DFT results

KNaMnH<sub>9</sub> (No. 62) by r2SCAN meta-GGA -> E<sub>hull</sub> 0.0 meV per atom, cohesive energy (E<sub>coh</sub>) 2.35 eV per atom, density 1.88 g/cm3
ordered In<sub>0.5</sub>Ga<sub>0.5</sub>P<sub>0.5</sub>Sb<sub>0.5</sub> (No. 160) by PET-MAD-S 1.6 (machine-learned potential) -> lowest zone-centre optic mode frequency (negative when imaginary) 34.17 cm-1